Computed values

## Cu2 Mg1 Sn1 Te4 (space group I-4, no. 82), Mg_Cu, 2c site (0, 0.5, 0.25), most favorable growth conditions for this defect
r²SCAN+rVV10 with HSE06 band edges results
defect formation energy at mid-gap: 0.39 eV

## silver(III) oxide (space group Fdd2, no. 43), O_i, chemical potentials set by the host's decomposition products
r²SCAN with HSE06 band edges results
remark: further charges may be stable
defect formation energy at mid-gap: 1.18 eV

## Ag2 Cd1 Se3 Si1 Te1 (space group Cm, no. 8), Sr_Ag, in the growth regime where the defect forms most readily
r²SCAN+rVV10 with HSE06 band edges results
defect formation energy at mid-gap: 1.34 eV

## iron trialuminide (space group P4_2/mnm, no. 136), v_Fe, in the growth regime where the defect forms most readily
r²SCAN with HSE06 band edges results
defect formation energy at mid-gap: 1.95 eV

## As4 Cd1 In4 Se1 (space group R3m, no. 160), Y_Cd, in the growth regime where the defect forms most readily
r²SCAN+rVV10 with HSE06 band edges results
defect formation energy at mid-gap: 0.88 eV

## Al2SbAs (space group I-42d), As on Sb's site, in the growth that favours it most
r²SCAN+rVV10 with HSE06 band edges results
defect formation energy at mid-gap: 0.02 eV

## S4 Sr1 Y2 (space group Pnma, no. 62), Cl_S, 4c site (0.48, 0.25, 0.28), most favorable growth conditions for this defect
r²SCAN with HSE06 band edges results
defect formation energy at mid-gap: -0.80 eV

## Bi2 O5 Te1 (space group Aem2, no. 39), Sn_Bi, 4c site (0.38, 0.25, 0.48), most favorable growth conditions for this defect
r²SCAN+rVV10 with HSE06 band edges results
defect formation energy at mid-gap: 1.10 eV

## As1 O1 Sb1 Sr4 (space group I4mm, no. 107), Te_Sb, in the growth regime where the defect forms most readily
r²SCAN+rVV10 with HSE06 band edges results
remark: further charges may be stable
defect formation energy at mid-gap: -0.34 eV

## Ca4 Mg1 N6 Si2 (space group Fddd, no. 70), Si_Mg, in the growth regime where the defect forms most readily
r²SCAN with HSE06 band edges results
remark: further charges may be stable
defect formation energy at mid-gap: 2.43 eV

## Be2 Ge1 P4 Si1 (space group I-4, no. 82), As_Si, in the growth regime where the defect forms most readily
r²SCAN with HSE06 band edges results
defect formation energy at mid-gap: 0.88 eV

## Cu2 Ge1 S4 Sr1 (space group P3_221, no. 154), Al_Ge, in the growth regime where the defect forms most readily
r²SCAN with HSE06 band edges results
defect formation energy at mid-gap: -0.11 eV

## SrSi7N10 (space group Pc), O on N's site, site 2a at 0.2 0.16 0.33, in the growth that favours it most
r²SCAN with HSE06 band edges results
defect formation energy at mid-gap: 0.40 eV

## dibarium trisilicate (space group P2_1, no. 4), N_O, 2a site, fractional coordinates 0.5, 0.36, 0.71, growth limit where the defect forms most readily
r²SCAN with HSE06 band edges results
defect formation energy at mid-gap: 1.64 eV

## cubic Y2O3 (space group Ia-3), interstitial Na, in the growth that favours it most
r²SCAN with HSE06 band edges results
defect formation energy at mid-gap: 0.51 eV

## ordered Hg0.75Cd0.25S (space group Pmn2_1, no. 31), v_S, 2a site, fractional coordinates 0, 0.83, 0.13, growth limit where the defect forms most readily
r²SCAN+rVV10 with HSE06 band edges results
remark: further charges may be stable
defect formation energy at mid-gap: 0.65 eV

## H1 K1 Na2 O2 (space group I4mm, no. 107), v_H, in the growth regime where the defect forms most readily
r²SCAN with HSE06 band edges results
remark: further charges may be stable
defect formation energy at mid-gap: 0.14 eV

## Ba1 Cu2 F2 Se2 Sr1 (space group P4mm, no. 99), Mg_Cu, in the growth regime where the defect forms most readily
r²SCAN with HSE06 band edges results
remark: further charges may be stable
defect formation energy at mid-gap: 2.07 eV

## Ta3N5 (space group Cmcm), In on Ta's site, site 8f at 0 0.13 0.56, in equilibrium with the phases into which the crystal would decompose
r²SCAN with HSE06 band edges results
defect formation energy at mid-gap: 4.31 eV

## CuAu-ordered copper aluminum disulfide, Ni_Cu, in the growth regime where the defect forms most readily
r²SCAN with HSE06 band edges results
defect formation energy at mid-gap: 0.38 eV

## α-NaFeO2-type SrHfN2, Sr_i, in the growth regime where the defect forms most readily
r²SCAN with HSE06 band edges results
remark: further charges may be stable
defect formation energy at mid-gap: 6.76 eV

## CdGa4As4S (space group R3m), S vacancy, in the growth that favours it most
r²SCAN with HSE06 band edges results
defect formation energy at mid-gap: 1.14 eV

## ordered Ga0.75Al0.25N (space group Cm, no. 8), H_i, in the growth regime where the defect forms most readily
r²SCAN with HSE06 band edges results
defect formation energy at mid-gap: 2.03 eV

## Mg2 N3 V1 (space group Cmc2_1, no. 36), Mg_V, in the growth regime where the defect forms most readily
r²SCAN with HSE06 band edges results
defect formation energy at mid-gap: 4.54 eV